Simulation summary

| Compound | Symmetry | System | Theory | Seebeck coefficient with 10¹⁹ holes per cm³ at 900 K by AMSET [μV/K] | Peak power factor with holes at 900 K by AMSET [μW/(cm K²)] | Peak power factor with holes at 900 K by AMSET along the best axis [μW/(cm K²)] | Ratio of the best axis's peak power factor with holes at 900 K by AMSET to the worst axis's at that doping | Peak figure of merit with holes at 900 K for an assumed lattice |
|---|---|---|---|---|---|---|---|---|
| Ag2 Ge1 Te4 Zn1 | Pc, #7 | temperature: 900, bands: hse06, carriers: holes, doping: 19 | AMSET without the carriers' screening of phonons (r²SCAN's bands fitted to HSE06's, with spin-orbit coupling) | 405 | 21.6 | 22.3 | 1.1 | 1.14 |